DFT results

Formula; Space group; Functional; Result
Sr2CrO4; Pna21; r2SCAN+U; unit cell volume (Z = 4) 416.4 Å³
La2Cu4P3; I-4m2; DFT-PBEsol; "volume of the conventional unit cell 309.0 Å³; number of atoms in the cell 18"
Hf3Zr7Ga3Sb3; P-62m; DFT (r2SCAN); "volume of the unit cell 337.4 Å³; number of atoms in the cell 16"
Ta2Sb3Se2S2; P-1; r2SCAN+D4; "unit cell volume (36 atoms) 907.6 Å³; volume per atom 25.21 Å³"
LiSr2NS; P4/mmm; DFT-PBEsol; "cell volume 100.5 Å³; number of formula units Z 1; volume per atom 20.11 Å³"
Cu5Mg4Te3O18; C2/c; r2SCAN+U; cell volume V (120 atoms) 1337 Å³
Si; C2/m; CHGNet 0.3.0 (machine-learned potential); "unit cell volume 344.2 Å³; number of atoms in the cell 16"
CsRb2UBr6; P21/c; r2SCAN+U; "cell volume 860.2 Å³; number of atoms in the cell 20; volume per atom 43.01 Å³"